Computed values

In6WO12 (R-3) was studied in HSEsol, where its volume of the unit cell (hexagonal axes, Z = 3) equals 682.6 Å³.
Na2MnO3 (C2/m) was studied in r2SCAN, where its volume of the conventional unit cell equals 245.8 Å³, its number of atoms in the cell equals 24 and its volume per atom equals 10.24 Å³.